{"formula": "BaPdGe", "sg": "P213", "xc": "PBEsol", "phonon-limited resistivity along the most conductive direction at 300 K [μΩ-cm]": 52.33, "ratio of the resistivity along the least conductive direction to that along the most conductive": 1.00, "phonon-limited electrical resistivity at 77 K from the Ziman formula [μΩ-cm]": 10.33, "phonon-limited TCR at 300 K [% per K]": 0.349, "τ_Drude(300 K) [fs]": 21.7, "plasma frequency (PBEsol) [eV]": 2.08}